Simulation summary

r²SCAN with independent particles and HSE06's gap predicts that BrNaPbSe (P4/nmm) (gap: HSE06, wavelength: 589, thickness: 500) has an ion-clamped dielectric constant within the independent-particle approximation (IPA) of 8.30. an independent-particle absorption spectrum (r²SCAN+rVV10, shifted to HSE06's gap) predicts that CdK4P2 (R-3m) has an ion-clamped dielectric constant within the independent-particle approximation (IPA) of 5.10, a variation of the optical absorption onset with polarisation of 0.20 eV and a calculated absorption onset offset E_onset − Eg of 0.69 eV. r²SCAN+rVV10 with independent particles and HSE06's gap predicts that LiGe2N3 (Cmc21) has an ion-clamped dielectric constant within the independent-particle approximation (IPA) of 4.63, an Abbe value of 29.1, a variation of the optical absorption onset with polarisation of 1.00 eV, a photovoltaic efficiency limit for an absorber thickness of 500 nm of 1.5 % and an abs. coeff. (589 nm) of 0.00 per μm. an independent-particle absorption spectrum (r²SCAN, shifted to HSE06's gap) gives AlCLi (F-43m) an ion-clamped dielectric constant within the independent-particle approximation (IPA) of 6.30, an IPA birefringence Δn(0) in the static limit of 0.000, a static refractive index in the independent-particle approximation of 2.51, a variation of the optical absorption onset with polarisation of 0.00 eV and a calculated absorption onset offset E_onset − Eg of 2.86 eV. r²SCAN with independent particles and r²SCAN's gap gives AsRhSb (P2_1/c) (gap: own, wavelength: 589, thickness: 500) an ion-clamped dielectric constant within the independent-particle approximation (IPA) of 25.82. r²SCAN+rVV10 with independent particles and HSE06's gap gives F4LiO2Tc (P-42_1m) an ion-clamped dielectric constant within the independent-particle approximation (IPA) of 3.68, an Abbe value of 19.7, a variation of the optical absorption onset with polarisation of 0.00 eV and an abs. coeff. (589 nm) of 0.00 per μm. an independent-particle absorption spectrum (r²SCAN+rVV10, shifted to HSE06's gap) gives HgLi2O2 (I4/mmm) an ion-clamped dielectric constant within the independent-particle approximation (IPA) of 4.83, an IPA birefringence Δn(0) in the static limit of 0.371, a static refractive index in the independent-particle approximation of 2.20, a variation of the optical absorption onset with polarisation of 0.38 eV and a calculated absorption onset offset E_onset − Eg of 1.20 eV. r²SCAN with independent particles and r²SCAN's gap predicts that Li2CeN2 (P-3m1) has an ion-clamped dielectric constant within the independent-particle approximation (IPA) of 8.13 and a variation of the optical absorption onset with polarisation of 0.15 eV. r²SCAN+rVV10 with independent particles and HSE06's gap gives K2ZnGeS4 (P42/nnm) an ion-clamped dielectric constant within the independent-particle approximation (IPA) of 4.66, a variation of the optical absorption onset with polarisation of 0.43 eV, a photovoltaic efficiency limit for an absorber thickness of 500 nm of 3.0 % and an abs. coeff. (589 nm) of 0.00 per μm. r²SCAN with independent particles and HSE06's gap predicts that B3AsSe6 (P31m) has an ion-clamped dielectric constant within the independent-particle approximation (IPA) of 7.47, a variation of the optical absorption onset with polarisation of 0.71 eV, a photovoltaic efficiency limit for an absorber thickness of 500 nm of 18.5 % and an abs. coeff. (589 nm) of 1.66 per μm. r²SCAN with independent particles and HSE06's gap predicts that F8GePd (C2) (gap: HSE06, wavelength: 589, thickness: 500) has an ion-clamped dielectric constant within the independent-particle approximation (IPA) of 2.96. r²SCAN+rVV10 with independent particles and HSE06's gap gives Br2ClRb (R3m) an ion-clamped dielectric constant within the independent-particle approximation (IPA) of 3.98, a variation of the optical absorption onset with polarisation of 0.01 eV, a photovoltaic efficiency limit for an absorber thickness of 500 nm of 1.1 % and an abs. coeff. (589 nm) of 0.00 per μm. r²SCAN+rVV10 with independent particles and r²SCAN+rVV10's gap predicts that AlGaSb2 (P3m1) has an ion-clamped dielectric constant within the independent-particle approximation (IPA) of 12.38 and a variation of the optical absorption onset with polarisation of 0.39 eV. r²SCAN+rVV10 with independent particles and HSE06's gap gives Cl3Ge2I (Pm) an ion-clamped dielectric constant within the independent-particle approximation (IPA) of 4.99, an Abbe value of 13.4, a variation of the optical absorption onset with polarisation of 0.49 eV and an abs. coeff. (589 nm) of 0.00 per μm. r²SCAN with independent particles and HSE06's gap predicts that γ′-GaSe (R-3m) (gap: HSE06, wavelength: 589, thickness: 500) has an ion-clamped dielectric constant within the independent-particle approximation (IPA) of 7.35. As measured, GaSe (phase not stated) has an electronic permittivity of 7 (single crystal, optical dielectric constant). an independent-particle absorption spectrum (r²SCAN+D4, shifted to HSE06's gap) predicts that Si4OCl4 (Pm) has an ion-clamped dielectric constant within the independent-particle approximation (IPA) of 4.01, an IPA birefringence Δn(0) in the static limit of 0.270, a static refractive index in the independent-particle approximation of 2.00 and a calculated absorption onset offset E_onset − Eg of 0.28 eV. r²SCAN+rVV10 with independent particles and HSE06's gap gives InSiTe3 (R-3) (gap: HSE06, wavelength: 589, thickness: 50) an ion-clamped dielectric constant within the independent-particle approximation (IPA) of 10.88. r²SCAN+rVV10 with independent particles and HSE06's gap predicts that KRbSe2 (P-62m) (gap: HSE06, wavelength: 480, thickness: 500) has an ion-clamped dielectric constant within the independent-particle approximation (IPA) of 3.55. r²SCAN+rVV10 with independent particles and HSE06's gap predicts that InSn8 (Imma) has an ion-clamped dielectric constant within the independent-particle approximation (IPA) of 17.85, a variation of the optical absorption onset with polarisation of 0.20 eV, a photovoltaic efficiency limit for an absorber thickness of 30 nm of 11.3 % and an abs. coeff. (589 nm) of 45.36 per μm. r²SCAN+rVV10 with independent particles and r²SCAN+rVV10's gap gives CsSbSn (P6_3mc) an ion-clamped dielectric constant within the independent-particle approximation (IPA) of 10.97 and a variation of the optical absorption onset with polarisation of 0.79 eV. r²SCAN with independent particles and r²SCAN's gap gives AsCa3H3 (Pm-3m) an ion-clamped dielectric constant within the independent-particle approximation (IPA) of 4.33, an Abbe value of 7.3 and a variation of the optical absorption onset with polarisation of 0.00 eV. r²SCAN+rVV10 with independent particles and r²SCAN+rVV10's gap predicts that CsYHgTe3 (Cmcm) (gap: own, wavelength: 2000, thickness: 500) has an ion-clamped dielectric constant within the independent-particle approximation (IPA) of 7.73. r²SCAN with independent particles and HSE06's gap gives beta-FSY an ion-clamped dielectric constant within the independent-particle approximation (IPA) of 4.34, an Abbe value of 19.2, a variation of the optical absorption onset with polarisation of 0.05 eV and an abs. coeff. (589 nm) of 0.00 per μm. r²SCAN with independent particles and r²SCAN's gap gives Cs3Ga4In5 (I-4m2) an ion-clamped dielectric constant within the independent-particle approximation (IPA) of 26.55 and a variation of the optical absorption onset with polarisation of 0.20 eV.